Calculated properties

tetragonal InCr2Hf (P4/mmm, tetragonal) | SCAN (remark: not the ground state) | net magnetic moment per formula unit 4.98 μB
rhombohedral SrFe3C4O12 (R3, rhombohedral) | r²SCAN+U | magnetic moment 0.00 μB/formula unit
BiCu2SbSe4 (Pmn21) | r2SCAN | total spin moment 0.00 μB per formula unit
Cu2WO4 (C2/c) | r²SCAN+U+rVV10 | total spin moment 0.00 μB per formula unit
monoclinic PdNiBa2O5 (P2_1/c, monoclinic) | r²SCAN+U | total magnetic moment per formula unit 0.00 μB
PdAuO2 (C2/m) | r²SCAN+rVV10 | total magnetic moment per formula unit 0.00 μB
hexagonal BaAs (P-62m, hexagonal) | r2SCAN | net magnetic moment 0.00 μB/formula unit
demicheleite-(Br) (BiSBr) (Pnma, orthorhombic) | r²SCAN+rVV10 | net moment 0.00 μB/formula unit
Zr3P (Pnma) | r2SCAN | magnetic moment 0.00 μB per formula unit
monoclinic InAg23BAs7S32 (Cm, monoclinic) | r²SCANh | total magnetic moment per formula unit 0.00 μB
rhombohedral MnHgCd2S4 (R3m, rhombohedral) | r2SCAN (remark: not the ground state) | net moment 5.00 μB/formula unit
hexagonal GaNi3P3 (P6_3/mmc, hexagonal) | r²SCAN+rVV10 | net magnetic moment 0.00 μB/formula unit
cubic RuSi31 (I-43m, cubic) | r2SCAN | total spin moment 0.00 μB per formula unit
trigonal Mn2VNa6F18 (P-3m1, trigonal) | PBE+U (remark: another spin order may be lower) | total spin moment 6.99 μB/formula unit
rhombohedral NiMnSe2 (R-3m, rhombohedral) | r2SCAN | total spin moment per formula unit 5.54 μB
rhombohedral W3Sc2O12 (R-3c, rhombohedral) | r2SCAN | net moment 0.00 μB/formula unit
trigonal Al2GaNi2 (P3m1, trigonal) | r2SCAN | magnetic moment 0.00 μB/formula unit
hexagonal WVS2Te2 (P-6m2, hexagonal) | PBEsol (remark: another spin order may be lower) | net moment 0.62 μB per formula unit
trigonal InCuRbF6 (P-31m, trigonal) | HLE17 (remark: another spin order may be lower) | net magnetic moment 1.10 μB/formula unit
orthorhombic Al4Pt3Si4 (Ibam, orthorhombic) | r2SCAN | total magnetic moment 0.00 μB/formula unit
tetragonal PtPdNd2O5 (P4_1, tetragonal) | r2SCAN (remark: 4f moments left out) | net magnetic moment 0.00 μB per formula unit
tetragonal AuCu3B4Se8 (P-4, tetragonal) | r2SCAN | magnetic moment per formula unit 0.00 μB
tetragonal TlBa2 (I4/mmm, tetragonal) | vdW-DF3-opt2 | total spin moment per formula unit 0.00 μB
monoclinic CaSr2Ge2N2 (P2_1/m, monoclinic) | r2SCAN | magnetic moment 0.00 μB per formula unit